Computed values

Task: estimate the HSE06 result for PbCa₇O₄Po₄ [I-42m].
Answer: unit-cell volume (Z = 2) 787.8 Å³

Q: What does PET-OMat-S (machine-learned potential) give for ZrTiPd [Cmcm]?
A: The unit-cell volume is 219.1 Å³ and the number of atoms in the cell is 12.

Task: estimate the r²SCAN result for AlInN2 [P-4m2].
Answer: unit-cell volume 51.14 Å³ and number of atoms in the cell 4

Q: What does r²SCAN give for BaIrPd2Ga4 [R-3m]?
A: The unit-cell volume (hexagonal axes, 24 atoms) is 466.1 Å³.

Q: What does r2SCAN+rVV10 give for Ca3Hg [Pnma]?
A: The unit-cell volume (Z = 4) is 552.5 Å³.

Q: What does PBE give for NiCo2S4 [Fd-3m]?
A: The unit-cell volume (Z = 8) is 818.1 Å³.

Task: estimate the r²SCAN result for Mg₂GeSiP₄ [I-4].
Answer: unit-cell volume 342.0 Å³, number of formula units Z 2 and volume per atom 21.37 Å³

Task: estimate the r²SCAN result for Ga₃IrTi₂ [P6₃/mmc].
Answer: unit-cell volume 185.4 Å³ and number of atoms in the cell 12